First-principles data

Within PBEsol+DMFT, titanium ditelluride (P63mc) (biaxially strained by +1.5% in the (0001) plane) is found to have a max. long-lived d moment (PM state) of 0.120 μB, a largest instantaneous d-electron local moment of 1.534 μB and a quasiparticle mass enhancement of 1.161.
InNa5Se4 (P21/m) was studied in r2SCAN+rVV10, where its computed bandgap equals 1.99 eV.